compound & symmetry & system & theory & result & observed \\
\hline
rock-salt potassium bromide & - & - & DFT (LDA) & c33 50.3 GPa; c44 5.1 GPa; c66 5.1 GPa & C44 = 5 GPa (NaCl type, single crystal) \\
gillespite I (BaFeSi4O10) & - & - & LAK & c33 93.4 GPa; c44 20.1 GPa; c66 46.9 GPa & - \\
Ba2Lu2O5 & P4/mmm, #123 & under 20 GPa & hybrid DFT (HSE06) & c33 183.0 GPa; c44 42.83 GPa; Poisson's ratio from the Hill-averaged bulk and shear moduli 0.363; longitudinal sound velocity v_l (polycrystalline) 5.305 km s⁻¹; speed of sound (shear waves, polycrystal) 2.461 km s⁻¹; Debye temperature from elastic constants 335.6 K & - \\
Nb4SnC2S & P-6m2, #187 & - & DFT-PBEsol & c33 307.6 GPa; c44 112.2 GPa; Poisson's ratio from the Hill-averaged bulk and shear moduli 0.281; longitudinal sound velocity v_l (polycrystalline) 6.414 km s⁻¹; speed of sound (shear waves, polycrystal) 3.540 km s⁻¹; Debye temperature from elastic constants 481.9 K & - \\
MoSi5C6 & P3m1, #156 & - & DFT-PBEsol & c33 509.6 GPa; c44 117.0 GPa; Poisson's ratio from the Hill-averaged bulk and shear moduli 0.225; longitudinal sound velocity v_l (polycrystalline) 10.31 km s⁻¹; speed of sound (shear waves, polycrystal) 6.138 km s⁻¹; Debye temperature from elastic constants 917.8 K & - \\
rock-salt SrSe & Fm-3m & - & BEEF-vdW & c33 88.4 GPa; c44 21.4 GPa; c66 21.4 GPa & - \\
rock-salt SrO & Fm-3m & - & r2SCAN+D3 & c33 193 GPa; c44 55.3 GPa; c66 55.3 GPa & C44 = 56 GPa (NaCl type, single crystal, 298 K) \\
NaPSe2 & R3m & - & DFT-PBEsol & c33 83.44 GPa; c44 18.24 GPa; Poisson's ratio from the Hill-averaged bulk and shear moduli 0.269; longitudinal sound velocity v_l (polycrystalline) 4.511 km s⁻¹; speed of sound (shear waves, polycrystal) 2.534 km s⁻¹; Debye temperature from elastic constants 303.3 K & - \\